Computed values

When the neutral Sb vacancy (V_Sb) (5-fold site) in Ca2Rh4InSb3 [P-4m2, tetragonal] (30-atom cell, from the pure elements) is calculated with r2SCAN+SOC (remark: doubtful: it includes the strain energy of another functional's geometry), the defect formation energy is 3.72 eV.

When a neutral Pb vacancy in Li2CdPb [Fm-3m] (Pb-rich) is calculated with r2SCAN, the defect formation energy is 1.00 eV.

When a neutral Zn interstitial in Y6ZnSe5 [C2/m] (36-atom cell, from the pure elements) is calculated with PBEsol, the defect formation energy is 2.72 eV.

When the neutral O vacancy (V_O) (site 3 of 5) in Lu2GeSiO7 [Cm, monoclinic] (33-atom cell, from the pure elements) is calculated with MACE-MPA-0 (machine-learned potential), the defect formation energy is 4.60 eV.